DFT results

formula & space group & functional & result \\
\hline
AlBNP & P3m1 & MACE-MPA-0 (machine-learned potential) & conventional cell volume (Z = 1) 46.95 Å³ \\
FeRb$_2$Cl$_5$ & Cm & r²SCAN+U+rVV10 & conventional cell volume (Z = 4) 944.6 Å³ \\
AlInMgSe$_2$S$_2$ & C2 & PBEsol & conventional cell volume 350.9 Å³; number of formula units Z 2 \\
Ta3Pb3Se4S2 & P321 & LDA & conventional cell volume (12 atoms) 268.3 Å³ \\
YInF6 & P4/mmm & r²SCAN & conventional cell volume (8 atoms) 153.4 Å³ \\
TaSSe & P3m1 & PBE+D3(BJ) & conventional cell volume (Z = 1) 59.17 Å³; volume per atom 19.72 Å³ \\
B2 RuNb & - & r²SCAN & conventional cell volume 31.54 Å³; number of atoms in the cell 2 \\
CoZr$_2$Ge & P2$_1$/m & r²SCAN & conventional cell volume (Z = 2) 142.2 Å³; volume per atom 17.77 Å³ \\